Calculated properties

Formula & Symmetry & Case & Method & Result \\
\hline
AgInTe2 & I-42d & valence-band holes & HSE06 + spin-orbit coupling & (S²σ/τ)_max at T = 300 K 5.2 ×10¹⁰ W/(m K² s); (S²σ/τ)_max at T = 600 K 15 ×10¹⁰ W/(m K² s); (S²σ/τ)_max at T = 900 K 28 ×10¹⁰ W/(m K² s) \\
orthorhombic strontium bismuth tantalate (100) covered by cubic sodium oxide (110) & - & - & r2SCAN+rVV10 & minimum interfacial distance 2.18 Å \\